{"compound": "LaMnGe2", "space_group": "P21/m, no. 11", "method": "r2SCAN", "density [g/cm³]": 6.57}
{"compound": "Na2MnNpCl8", "space_group": "P2/m", "method": "r²SCAN+U+rVV10", "electron effective mass [electron masses]": 23.00}
{"compound": "perovskite YTiO3", "space_group": "Pnma", "method": "r²SCAN+U", "vibrational free energy (50 K) [meV/atom]": 63, "vibrational free energy (100 K) [meV/atom]": 62, "vibrational free energy (200 K) [meV/atom]": 54, "vibrational free energy (298 K) [meV/atom]": 38, "vibrational free energy (600 K) [meV/atom]": -47, "vibrational free energy (1000 K) [meV/atom]": -216}
{"compound": "CuGaS2", "space_group": "Pmn21, no. 31", "system": "conduction electrons", "method": "r²SCAN + spin-orbit coupling", "remark": "The undoped crystal's own electrons and holes change the coefficient by 10 μV/K or more up to 10¹⁸ per cm³ at 300 K, up to 10¹⁹ at 600 K and up to 10¹⁹ at 900 K, and the second set's often at heavier doping and lower temperature too. Those values hang on the gap, and on giving electrons and holes the same relaxation time. r2SCAN can close a real gap. HSE06 gives these bands a gap of 0.73 eV", "Seebeck coefficient at 900 K (doping 1e+18 per cm³) [μV/K]": -36, "Seebeck coefficient at 900 K (doping 1e+19 per cm³) [μV/K]": -55, "Seebeck coefficient at 900 K (doping 1e+20 per cm³) [μV/K]": -110}
{"compound": "HfTi2Te6", "space_group": "P-31m, no. 162", "system": "two-dimensional structure, 4L", "method": "rVV10", "cleavage energy [J/m²]": 0.50}
{"compound": "Sr3CaHf4O12", "space_group": "Pm", "method": "r2SCAN", "spontaneous polarisation [μC/cm²]": 2.1, "switching barrier upper bound [meV/atom]": 23.7, "polar well depth upper bound [meV/atom]": 23.7, "ideal switching field upper bound [MV/cm]": 204, "non-polar reference's energy above the crystal [meV/atom]": 23.7}
{"compound": "BaIn6Al2", "space_group": "P4/mmm, no. 123", "method": "r2SCAN", "volume [Å³ per atom]": 26.7}
{"compound": "Cu2SiSe1.5S1.5", "space_group": "Cc, no. 9", "system": "chemically disordered alloy", "method": "HSE06", "calculated band gap with spin-orbit coupling [eV]": 1.87, "calculated gap bowing [eV]": 0.20}
{"compound": "Am2I5", "space_group": "P21/m, no. 11", "method": "r²SCAN+rVV10", "calculated band gap with spin-orbit coupling [eV]": 0.00}
{"compound": "Cd2AsSe4F", "space_group": "P-3m1, no. 164", "method": "r²SCAN+rVV10", "formation energy [eV per atom]": -0.48}
{"compound": "Nb3In", "space_group": "Cmcm", "method": "r2SCAN", "shear modulus [GPa]": 59.2, "Young's modulus [GPa]": 158, "Poisson ratio": 0.33, "density [g/cm³]": 8.72, "hydrostatic bulk modulus [GPa]": 156, "universal anisotropy index": 0.56}
{"compound": "HfGaGe", "space_group": "Cmcm, no. 63", "method": "r2SCAN", "wavelength (dip in reflectance) [nm]": 680, "reflectance (dip in reflectance) [%]": 48}
{"compound": "BaCu3Ga", "space_group": "Imma, no. 74", "method": "r2SCAN", "quadrupole coupling size (Ga) [MHz]": 21.7, "highest NQR line (Ga) [MHz]": 11.5}
{"compound": "V3Ni4P4", "space_group": "Pm, no. 6", "method": "r2SCAN", "bulk modulus [GPa]": 184}
{"compound": "Ba2Pd4InGe3", "space_group": "P-4m2, no. 115", "method": "r2SCAN", "states at the Fermi level per eV per atom of its element (Ba 5d)": 0.64, "states at the Fermi level per eV per atom of its element (Pd 4d)": 0.33, "states at the Fermi level per eV per atom of its element (In 5s)": 0.062, "states at the Fermi level per eV per atom of its element (In 5p)": 0.83, "states at the Fermi level per eV per atom of its element (Ge 4s)": 0.053, "states at the Fermi level per eV per atom of its element (Ge 4p)": 0.82}
{"compound": "LaTe2", "space_group": "P4/nmm, no. 129", "system": "spin-paired calculation", "method": "r²SCAN+rVV10", "density [g/cm³]": 6.85, "cohesive energy [eV/atom]": 4.72, "states at Fermi level [per eV per atom]": 0.19, "observed": "LaTe2 (Fe2As structure, P4/nmm): density = 6.82 g/cm³"}
{"compound": "Cs3Ag3Sb2", "space_group": "R-3m, no. 166", "method": "r²SCAN+rVV10", "nearest neighbours (Ag–Sb) [Å]": 2.70, "nearest neighbours (Cs–Sb) [Å]": 3.78, "nearest neighbours (Cs–Cs) [Å]": 3.96}
{"compound": "2H-MoTe2", "space_group": "P63/mmc, no. 194", "system": "conduction electrons", "method": "PBEsol on HSE06 bands + spin-orbit coupling", "drift mobility at 300 K [cm²/(V s)]": 140, "weighted mobility at 300 K [cm²/(V s)]": 340, "diffusion coefficient at 300 K [cm²/s]": 3.6, "momentum relaxation time at 300 K [fs]": 43, "acoustic branches share of resistance to nearest 5 percent": 25, "conductivity mass at 300 K [m_e]": 0.53}
{"compound": "alpha-Zr2O(PO4)2", "system": "conduction electrons", "method": "r²SCAN + spin-orbit coupling", "Seebeck coefficient at 600 K (doping 1e+18 per cm³) [μV/K]": -707, "Seebeck coefficient at 600 K (doping 1e+19 per cm³) [μV/K]": -508, "Seebeck coefficient at 600 K (doping 1e+20 per cm³) [μV/K]": -310, "Seebeck coefficient at 600 K (doping 1e+21 per cm³) [μV/K]": -118}
{"compound": "BiCrO4", "space_group": "Fddd", "method": "r²SCAN+U", "nearest neighbours (Cr–O) [Å]": 1.70, "nearest neighbours (Bi–O) [Å]": 2.40}
{"compound": "film of AgGaSe2(110) on hexagonal CuAlO2(10-10)", "method": "r²SCAN+rVV10", "work of separation [J/m²]": 0.496, "shortest distance across [Å]": 1.88, "interface dipole [eV]": 0.302}
{"compound": "HoIrGe", "space_group": "Pnma, no. 62", "method": "r2SCAN", "colour CIELAB (L*)": 71, "colour CIELAB (a*)": -2, "colour CIELAB (b*)": 1, "colour CIELAB (C*)": 2}
{"compound": "PtCrSnO6", "space_group": "P42nm", "method": "r²SCAN + spin-orbit coupling", "orbital moments (spins along c, Pt) [μB]": 0.003, "orbital moments (spins along c, Cr) [μB]": -0.051, "orbital moments (spins along a, Cr) [μB]": -0.034}
{"compound": "Ruddlesden-Popper Sr2SnO4", "space_group": "I4/mmm", "method": "r2SCAN", "energy above hull [meV/atom]": 6, "cohesive energy [eV/atom]": 5.24, "density [g/cm³]": 5.72, "formation energy with spin-orbit coupling [eV/atom]": -2.633}